DFT results

PBEsol gives SrTaP2Cl [No. 46] a volume of the unit cell (20 atoms) of 455.1 Å³.
r2SCAN predicts that FeCoGeSi [No. 4] has a volume of the unit cell (8 atoms) of 92.08 Å³.